Simulation summary

Within r2SCAN+rVV10, P4/nmm LaOBr(001) on Fm-3m Ni(110) (remark: this method missed its lab check) is found to have an out-of-plane static εr of the film of 11.1.
cubic C(110) on top of rutile-type RuO2(100), which rearranged was studied in r2SCAN+rVV10 (remark: this method missed its lab check), where its out-of-plane static εr of the film equals 5.91.